Simulation summary

1. hexagonal FeNi (space group P$\bar{6}$m2): DFT-r2SCAN real permittivity ε′ at 633 nm -7.9, dielectric loss factor ε″ at 633 nm wavelength 20
2. rhombohedral ScAg$_{2}$Zn$_{9}$ (space group R$\bar{3}$m): DFT-r2SCAN real permittivity ε′ at 633 nm 3.7, dielectric loss factor ε″ at 633 nm wavelength 28
3. Y3PdGa5 (space group P-62m): DFT-r2SCAN real permittivity ε′ at 633 nm 3.4, dielectric loss factor ε″ at 633 nm wavelength 27
4. tetragonal Fe$_{2}$MnGa (space group P4/mmm): DFT-r2SCAN real permittivity ε′ at 633 nm -4.8, dielectric loss factor ε″ at 633 nm wavelength 21
5. Ca3Y3Sn4 (space group Amm2): DFT-r2SCAN real permittivity ε′ at 633 nm 6.5, dielectric loss factor ε″ at 633 nm wavelength 17
6. rhombohedral Zr$_{3}$RuS$_{6}$ (space group R$\bar{3}$): DFT-r2SCAN real permittivity ε′ at 633 nm 4.3, dielectric loss factor ε″ at 633 nm wavelength 7.2
7. hexagonal BaAuO$_{2}$ (space group P6$_{3}$/mmc): DFT-r2SCAN real permittivity ε′ at 633 nm 4.7, dielectric loss factor ε″ at 633 nm wavelength 3.9
8. rhombohedral BaNi$_{2}$Rh (space group R$\bar{3}$m): DFT-r2SCAN real permittivity ε′ at 633 nm -3.1, dielectric loss factor ε″ at 633 nm wavelength 14